{"formula": "tetragonal Ni5AlSi", "sg": "#123", "xc": "r2SCAN", "absorption of a small sphere in water (400 to 700 nm) [μm²/μm³]": 20, "absorption of a small sphere in water (700 to 1350 nm) [μm²/μm³]": 3.1}
{"formula": "orthorhombic Mg7Ag2Zn2", "sg": "#44", "xc": "r2SCAN", "absorption of a small sphere in water (400 to 700 nm) [μm²/μm³]": 7.6, "absorption of a small sphere in water (700 to 1350 nm) [μm²/μm³]": 1.9}
{"formula": "tetragonal ZrIrPt2", "sg": "#123", "xc": "r2SCAN", "absorption of a small sphere in water (400 to 700 nm) [μm²/μm³]": 7.2, "absorption of a small sphere in water (700 to 1350 nm) [μm²/μm³]": 3.8}
{"formula": "orthorhombic Pt5Zn2Si", "sg": "#55", "xc": "r2SCAN", "absorption of a small sphere in water (400 to 700 nm) [μm²/μm³]": 16, "absorption of a small sphere in water (700 to 1350 nm) [μm²/μm³]": 2.7}